{"formula": "ScO2", "sg": "C2/m", "xc": "r2SCAN meta-GGA", "DOS effective mass m_d* of the conduction band [m_0]": 5.2, "effective DOS N_c (T = 300 K) [cm⁻³]": 3e+20, "energy separation to the next conduction band [eV]": 0.23, "hole effective mass m_p* [m_0]": 2.7, "hole DOS effective mass [m_0]": 5.6, "300 K effective density of valence-band states N_V [cm⁻³]": 3.4e+20}
{"formula": "cubic H₆K₂Si", "sg": "No. 225", "xc": "r2SCAN meta-GGA", "DOS effective mass m_d* of the conduction band [m_0]": 0.45, "effective DOS N_c (T = 300 K) [cm⁻³]": 7.6e+18, "energy separation to the next conduction band [eV]": 4.03, "hole effective mass m_p* [m_0]": 1.3, "hole DOS effective mass [m_0]": 2.7, "300 K effective density of valence-band states N_V [cm⁻³]": 1.1e+20}
{"formula": "Br₆CuMnRb", "sg": "No. 5", "xc": "r²SCAN+U+rVV10", "DOS effective mass m_d* of the conduction band [m_0]": 6.9, "effective DOS N_c (T = 300 K) [cm⁻³]": 4.6e+20, "CB1–CB2 separation within the CBM spin channel [eV]": 0.42, "hole effective mass m_p* [m_0]": 14, "hole DOS effective mass [m_0]": 10, "300 K effective density of valence-band states N_V [cm⁻³]": 8.5e+20}
{"formula": "C₈H₈Br₂F₂", "sg": "No. 14", "xc": "r²SCAN+rVV10", "DOS effective mass m_d* of the conduction band [m_0]": 3.6, "effective DOS N_c (T = 300 K) [cm⁻³]": 1.7e+20, "energy separation to the next conduction band [eV]": 0.00, "hole effective mass m_p* [m_0]": 7.4, "hole DOS effective mass [m_0]": 9.9, "300 K effective density of valence-band states N_V [cm⁻³]": 7.8e+20}
{"formula": "LiEu(SO4)2", "sg": "P-4n2", "xc": "r2SCAN meta-GGA", "DOS effective mass m_d* of the conduction band [m_0]": 3.9, "effective DOS N_c (T = 300 K) [cm⁻³]": 1.9e+20, "CB1–CB2 separation within the CBM spin channel [eV]": 0.03, "exchange splitting between the conduction band minima of the two spin channels [eV]": 4.06, "hole effective mass m_p* [m_0]": 25, "hole DOS effective mass [m_0]": 19}
{"formula": "MnInAlS4", "sg": "Imma", "xc": "r2SCAN meta-GGA", "DOS effective mass m_d* of the conduction band [m_0]": 0.34, "effective DOS N_c (T = 300 K) [cm⁻³]": 5e+18, "CB1–CB2 separation within the CBM spin channel [eV]": 0.23, "hole effective mass m_p* [m_0]": 0.97, "hole DOS effective mass [m_0]": 2.2, "300 K effective density of valence-band states N_V [cm⁻³]": 8.3e+19}
{"formula": "BrSSrTl", "sg": "No. 160", "xc": "r²SCAN+rVV10", "DOS effective mass m_d* of the conduction band [m_0]": 3.7, "effective DOS N_c (T = 300 K) [cm⁻³]": 1.8e+20, "energy separation to the next conduction band [eV]": 0.84, "hole effective mass m_p* [m_0]": 0.79, "hole DOS effective mass [m_0]": 0.84, "300 K effective density of valence-band states N_V [cm⁻³]": 1.9e+19}
{"formula": "C4H3N3O4", "sg": "P21/c", "xc": "r²SCAN+rVV10", "DOS effective mass m_d* of the conduction band [m_0]": 9.0, "effective DOS N_c (T = 300 K) [cm⁻³]": 6.8e+20, "energy separation to the next conduction band [eV]": 0.00, "hole effective mass m_p* [m_0]": 3.9, "hole DOS effective mass [m_0]": 4.6, "300 K effective density of valence-band states N_V [cm⁻³]": 2.5e+20}